First-principles data

NdSbTe in P4/nmm, tetragonal was studied in r²SCAN+rVV10, where its theoretical density equals 7.34 g/cm^3, its ΔE vs. competing phases equals -112 meV atom⁻¹ and its density of states at the Fermi level equals 0.18 per eV per atom. GaAlO₃ in R32, rhombohedral was studied in r²SCAN, where its theoretical density equals 5.30 g/cm^3, its ΔE vs. competing phases equals 20 meV atom⁻¹ and its atomisation energy per atom equals 5.67 eV per atom. Within r²SCAN+U, CaCo₄O₅ in Pbcn, orthorhombic is found to have a theoretical density of 4.63 g/cm^3 and a ΔE vs. competing phases of 42 meV atom⁻¹. Cs₂AgCuF₆ in Fm-3m, cubic was studied in r²SCAN+rVV10, where its theoretical density equals 5.74 g/cm^3, its ΔE vs. competing phases equals -29 meV atom⁻¹ and its atomisation energy per atom equals 3.71 eV per atom. layered Li₂MnO₃ was studied in r²SCAN, where its theoretical density equals 3.95 g/cm^3, its ΔE vs. competing phases equals -83 meV atom⁻¹ and its atomisation energy per atom equals 4.74 eV per atom. Measurements on it find a density of 3.9 g/cm³ (monoclinic). Within r²SCAN+rVV10, Mn₂O₃ (manganese(III) oxide) in R-3, rhombohedral is found to have a theoretical density of 5.28 g/cm^3, a ΔE vs. competing phases of -1 meV atom⁻¹ and an atomisation energy per atom of 5.22 eV per atom. In experiments on Mn2O3 (cubic, Ia-3), the density is 4.81 g/cm³. In experiments on Mn2O3 (phase not stated), the cohesive energy is 4.76 eV per atom. ScGa(CN2)3 in P-6c2 was studied in r²SCAN, where its theoretical density equals 2.87 g/cm^3, its ΔE vs. competing phases equals 163 meV atom⁻¹ and its atomisation energy per atom equals 5.70 eV per atom. Within r²SCAN, LiVO₃ (lithium metavanadate) in R3c, rhombohedral is found to have a theoretical density of 3.73 g/cm^3, a ΔE vs. competing phases of 26 meV atom⁻¹ and an atomisation energy per atom of 5.46 eV per atom. In the lab, LiVO3 (monoclinic, C2/c) shows a density of 3.0005 g/cm³. Within r²SCAN+rVV10, Rb₂BeF₄ (rubidium tetrafluoroberyllate) in Pnma, orthorhombic is found to have a theoretical density of 3.82 g/cm^3, a ΔE vs. competing phases of -39 meV atom⁻¹ and an atomisation energy per atom of 4.63 eV per atom. BaCrTe₂ in Cmcm, orthorhombic was studied in r²SCAN+rVV10, where its theoretical density equals 5.09 g/cm^3 and its atomisation energy per atom equals 3.84 eV per atom. Within r²SCAN, Li₉Mn₄Ge₃O₁₆ in R3, rhombohedral is found to have a theoretical density of 4.50 g/cm^3, a ΔE vs. competing phases of 53 meV atom⁻¹, an atomisation energy per atom of 4.73 eV per atom and a density of states at the Fermi level of 0.01 per eV per atom. Within r²SCAN, SiONH in Pna2₁, orthorhombic is found to have a theoretical density of 2.25 g/cm^3, a ΔE vs. competing phases of 18 meV atom⁻¹ and an atomisation energy per atom of 5.27 eV per atom.